Simulation summary

Al3P2As [No. 156]; r2SCAN+D3(BJ); volume of the conventional unit cell (Z = 1) 126.5 Å³; volume per atom 21.08 Å³
Mo2Mn4Al3C3 [Cmcm]; DFT-r2SCAN; volume of the conventional unit cell (Z = 4) 573.6 Å³
NiAl2O5 [No. 58]; r2SCAN+U; volume of the conventional unit cell (Z = 4) 375.4 Å³; volume per atom 11.73 Å³
BaThAs2 [No. 227]; r2SCAN+rVV10; volume of the conventional unit cell 2022 Å³; number of atoms in the cell 64; volume per atom 31.59 Å³
ordered Cd0.75Hg0.25Se [No. 6]; PBE+D3(BJ); volume of the conventional unit cell (8 atoms) 231.2 Å³; volume per atom 28.90 Å³
LaLu3O6 [Pmn21]; DFT-PBEsol; volume of the conventional unit cell 254.3 Å³; number of formula units Z 2
SrZnGa2S5 [P1]; DFT-r2SCAN; volume of the conventional unit cell 1681 Å³; number of formula units Z 8
CoPt2NiSi4 [No. 6]; SevenNet-l3i5 (machine-learned potential); volume of the conventional unit cell (Z = 1) 108.8 Å³; volume per atom 13.60 Å³
beryllium peroxide [No. 205]; DFT-HSE06; volume of the conventional unit cell (12 atoms) 77.50 Å³; volume per atom 6.458 Å³
Tl3CdBi [No. 11]; DFT-PBEsol; volume of the conventional unit cell 279.1 Å³; number of atoms in the cell 10
ordered NaMgSb0.75P0.25 [No. 8]; DFT-PBEsol; volume of the conventional unit cell (24 atoms) 713.1 Å³
Ir4ZnB3 [No. 47]; DFT-r2SCAN; volume of the conventional unit cell 183.8 Å³; number of atoms in the cell 16
Ta4CO2N [P4/mmm]; DFT-r2SCAN; volume of the conventional unit cell (Z = 2) 184.8 Å³
CaCo2As2 [No. 139]; DFT-PBEsol; volume of the conventional unit cell 157.8 Å³; number of atoms in the cell 10
wurtzite zinc monoselenide; DFT-PBE; volume of the conventional unit cell (4 atoms) 94.09 Å³; volume per atom 23.52 Å³
Mg2SnSe3 [No. 164]; SevenNet-0 (machine-learned potential); volume of the conventional unit cell (6 atoms) 140.5 Å³